First-principles data

* ZrRh₂Cu [Fm3̄m]: DFT-r2SCAN E above hull 75 meV atom⁻¹, crystal binding energy relative to isolated atoms 5.69 eV/atom, Fermi-level density of states 0.79 per eV per atom, Sommerfeld parameter γ from the bare DOS at EF 7.48 mJ/(mol K²), density 9.97 g cm⁻³
* Cu₇Ag [Fm3̄m]: DFT-r2SCAN E above hull 71 meV atom⁻¹, crystal binding energy relative to isolated atoms 3.70 eV/atom, Fermi-level density of states 0.28 per eV per atom, Sommerfeld parameter γ from the bare DOS at EF 5.20 mJ/(mol K²), density 9.38 g cm⁻³
* TaNb₃V [C2/m]: DFT-r2SCAN E above hull 66 meV atom⁻¹, crystal binding energy relative to isolated atoms 6.36 eV/atom, Fermi-level density of states 1.07 per eV per atom, Sommerfeld parameter γ from the bare DOS at EF 12.55 mJ/(mol K²), density 9.76 g cm⁻³, SOC-corrected formation energy 0.022 eV/atom
* Ca₆Au₂P [P2₁/c]: DFT-r2SCAN E above hull 83 meV atom⁻¹, crystal binding energy relative to isolated atoms 3.25 eV/atom, Fermi-level density of states 0.43 per eV per atom, Sommerfeld parameter γ from the bare DOS at EF 9.18 mJ/(mol K²), density 3.92 g cm⁻³, SOC-corrected formation energy -0.732 eV/atom
* VFeNi₂ [P4/mmm]: DFT-r2SCAN E above hull 38 meV atom⁻¹, crystal binding energy relative to isolated atoms 4.81 eV/atom, Fermi-level density of states 0.73 per eV per atom, Sommerfeld parameter γ from the bare DOS at EF 6.88 mJ/(mol K²), density 8.20 g cm⁻³
* YAg2Au8 [C2/m]: DFT-r2SCAN E above hull 19 meV atom⁻¹, crystal binding energy relative to isolated atoms 3.68 eV/atom, Fermi-level density of states 0.27 per eV per atom, Sommerfeld parameter γ from the bare DOS at EF 6.9 mJ/(mol K²), density 15.53 g cm⁻³, SOC-corrected formation energy -0.297 eV/atom
* ZrPd9Cu2 [P4/mmm]: DFT-r2SCAN E above hull 39 meV atom⁻¹, crystal binding energy relative to isolated atoms 4.52 eV/atom, Fermi-level density of states 0.82 per eV per atom, Sommerfeld parameter γ from the bare DOS at EF 23.2 mJ/(mol K²), density 10.98 g cm⁻³
* Ni₄Rh₃Zn [I4/mmm]: DFT-r2SCAN E above hull 64 meV atom⁻¹, crystal binding energy relative to isolated atoms 4.60 eV/atom, Fermi-level density of states 0.83 per eV per atom, Sommerfeld parameter γ from the bare DOS at EF 15.76 mJ/(mol K²), density 10.29 g cm⁻³
* Sr₂AuZnN [P2₁/m]: DFT-r2SCAN E above hull 65 meV atom⁻¹, crystal binding energy relative to isolated atoms 3.30 eV/atom, Fermi-level density of states 0.36 per eV per atom, Sommerfeld parameter γ from the bare DOS at EF 4.20 mJ/(mol K²), density 6.42 g cm⁻³, SOC-corrected formation energy -0.650 eV/atom
* Ca2Ga3Sn [Cm]: DFT-r2SCAN E above hull 74 meV atom⁻¹, crystal binding energy relative to isolated atoms 3.18 eV/atom, Fermi-level density of states 0.36 per eV per atom, Sommerfeld parameter γ from the bare DOS at EF 5.16 mJ/(mol K²), density 4.94 g cm⁻³, SOC-corrected formation energy -0.525 eV/atom
* YNb₂Ge₂ [I4/mmm]: DFT-r2SCAN E above hull 57 meV atom⁻¹, crystal binding energy relative to isolated atoms 5.64 eV/atom, Fermi-level density of states 0.31 per eV per atom, Sommerfeld parameter γ from the bare DOS at EF 3.65 mJ/(mol K²), density 7.13 g cm⁻³
* LaPtGa [P6̄m2]: DFT-r2SCAN E above hull 26 meV atom⁻¹, crystal binding energy relative to isolated atoms 5.25 eV/atom, Fermi-level density of states 0.59 per eV per atom, Sommerfeld parameter γ from the bare DOS at EF 4.17 mJ/(mol K²), density 9.78 g cm⁻³, SOC-corrected formation energy -1.084 eV/atom